DFT results

compound & symmetry & functional & result \\
\hline
vanadium palladium germanide VPdGe & P4/nmm, tetragonal & PBEsol & unit-cell volume 87.34 Å³; number of atoms in the cell 6 \\
Ta-Nb-W-Ru compound TaNbWRu & P4mm, tetragonal & SevenNet-0 (machine-learned potential) & unit-cell volume 67.89 Å³; number of formula units Z 1 \\
InAl2AsBi2 & Cm, monoclinic & PBE & unit-cell volume 379.7 Å³; number of formula units Z 2 \\
Pd-Au-Sn compound Pd5AuSn2 & Amm2, orthorhombic & PBEsol & unit-cell volume (Z = 2) 257.1 Å³; volume per atom 16.07 Å³ \\